Compound  Space group  Case  Method  Remark  Result  experiment
ZrGeO₄  Cmmm  -1.5% (001) biaxial strain  GAM  -  lowest zone-centre optic mode frequency (negative when imaginary) 126.5 1/cm; orientationally averaged electronic relative permittivity εr,∞ 4.854; isotropically averaged refractive index n(λ → ∞) 2.203  -
CrTi₂  Cmcm  at 2 GPa  r²SCAN  without LO-TO splitting  highest phonon wavenumber at q = 0 (without LO–TO splitting) 284 1/cm  -
Ti₁₂Rb₅N₁₈  P2/m  -  r²SCAN  with most of the surface rearranged  Wulff area ratio A_{hkl}/A_total for the dominant form 36 %; equilibrium morphology sphericity 0.83  -
P-phase MoCu₂S₄  -  point defect N_{S}  HSE  -  acceptor level (-/0) above Ev 0.67 eV; acceptor level (-/0) below Ec 1.15 eV  -
Zn2Ga2O5  R3m  at 600 K  r²SCAN  -  a-axis κph within one 100 nm crystallite 4.5 W/mK; intragrain lattice thermal conductivity along b for a grain size of 100 nm 4.5 W/mK; phonon thermal conductivity in the c direction inside one 100 nm grain 2.9 W/mK  -
schmitterite (UTeO₅)  -  -  r2SCAN+rVV10  has imaginary modes; without LO-TO splitting  highest phonon wavenumber at q = 0 (without LO–TO splitting) 909 1/cm  -
PaBa₂Cs₃S₆  C2/m  -  r2SCAN+rVV10  -  mh at 8° to [100] 1.9 m_0; hole effective mass along the b axis 2.7 m_0; effective hole mass along a direction tilted 8° from the normal to the a–b plane 7.0 m_0  -
Zr₂ScN₃(010) slab  Pnma  -  r²SCAN  -  work function Φ 1.99 eV  -
Al₁₂NiMn  Amm2  -  r²SCAN  -  product of resistivity and electron mean free path along the least favourable axis 27.4 ×10⁻¹⁶ Ω m²  -
SnCuHo₃S₇  P6₃  -  r²SCAN  -  Cu–S nearest-neighbor distance 2.21 Å; Sn–S nearest-neighbor distance 2.38 Å; Ho–S nearest-neighbor distance 2.71 Å  -
TiO  P1  -  r2SCAN+U  -  modulus of rigidity (G) 95.6 GPa; Young's modulus (Y) 236 GPa; Poisson's ratio 0.23; density ρ 4.80 g/cm³; bulk modulus B 147 GPa; universal anisotropy factor AU 0.35  TiO (NaCl structure, Fm-3m): density = 4.93 g/cm³ (about 16% of lattice sites vacant)
melt-quenched amorphous Ge₈As₄₉Se₄₃ (at.%)  -  -  a learned potential  -  density ρ 4.291 g/cm³; atomic number density 33.784 atoms/nm³; mean coordination number (MCN) 2.662  -